crystal & space group & system & functional & E$_{f}$ [eV] \\
\hline
Fe$_{2}$O$_{5}$Te & P2$_{1}$/c & neutral vacant Fe site, site 4e at 0.18 0.04 0.09, Fe-rich & r2SCAN+U & 6.36 \\